Computed values

1. cubic Laves phase NpIr2: PBEsol+SOC magnetic moment 2.63 μB/formula unit
2. orthorhombic Ti2Nb2CoRu3 in #69: PBEsol (remark: another spin order may be lower) magnetic moment 1.92 μB/formula unit